triclinic B₆Ge₂O₁₆Sr₃ (space group P1̄); r²SCAN; phonon entropy at 50 K: 27 J/(mol K); phonon entropy at 100 K: 100 J/(mol K); phonon entropy at 200 K: 256 J/(mol K); phonon entropy at 298 K: 397 J/(mol K); phonon entropy at 600 K: 740 J/(mol K); phonon entropy at 1000 K: 1048 J/(mol K)
monoclinic Bi₃La₄N₂ (space group C2/m); r²SCAN+rVV10; E_above_hull: 109 meV/atom; atomisation energy per atom: 5.04 eV per atom; total DOS at the Fermi energy: 0.45 per eV per atom; γ_bare: 9.54 mJ/(mol K²); density: 7.37 g/cm³; formation energy per atom including spin-orbit coupling: -1.261 eV per atom
rhombohedral Ag₂Al₇Ca₃ (space group R3̄m); r²SCAN; Cv(50 K): 65 J/(mol K); Cv(100 K): 169 J/(mol K); Cv(200 K): 253 J/(mol K); Cv(298 K): 277 J/(mol K); Cv(600 K): 294 J/(mol K); Cv(1000 K): 298 J/(mol K)
tetragonal CaLaSe₂ (space group I4₁/amd); r²SCAN+rVV10; E_above_hull: 53 meV/atom; atomisation energy per atom: 5.21 eV per atom; total DOS at the Fermi energy: 0.39 per eV per atom; γ_bare: 3.72 mJ/(mol K²); density: 5.18 g/cm³
A15 Cr₃Ir; r²SCAN; phonon entropy at 50 K: 7.2 J/(mol K); phonon entropy at 100 K: 31.6 J/(mol K); phonon entropy at 200 K: 80.8 J/(mol K); phonon entropy at 298 K: 116.0 J/(mol K); phonon entropy at 600 K: 183.2 J/(mol K); phonon entropy at 1000 K: 233.2 J/(mol K)
rhombohedral GaH₆Ti (space group R3̄m); PBEsol+DMFT; Sommerfeld coefficient γ: 3.232 mJ/(mol K²)
tetragonal PSc₂ (space group P4/nmm); r²SCAN; E_above_hull: 35 meV/atom; atomisation energy per atom: 4.97 eV per atom; total DOS at the Fermi energy: 0.60 per eV per atom; γ_bare: 4.26 mJ/(mol K²); density: 3.60 g/cm³
Ti4Fe3Ir (space group P4/mmm); PBEsol+DMFT; Sommerfeld coefficient γ: 22.320 mJ/(mol K²)